{"compound": "hawleyite (CdS)", "system": "+3.6% uniaxial strain along [111], other dimensions held", "method": "Stillinger-Weber (force field)", "energy relative to the unstrained cell [meV/atom]": 11.91, "uniaxial stress, positive in tension [GPa]": 4.188}